Simulation summary

formula  symmetry  theory  result
CoNi3  I4/mmm  r2SCAN  volume of the conventional unit cell (Z = 4) 169.5 Å³; volume per atom 10.59 Å³
BaAg2  P6/mmm  PET-OMAD-S (machine-learned potential)  volume of the conventional unit cell (Z = 1) 85.24 Å³
Zn5Ga6  C2/m  r2SCAN  volume of the conventional unit cell 382.8 Å³; number of formula units Z 2; volume per atom 17.40 Å³
ZrSnO4  P-3m1  PBE+D3(BJ)  volume of the conventional unit cell (6 atoms) 82.89 Å³; volume per atom 13.81 Å³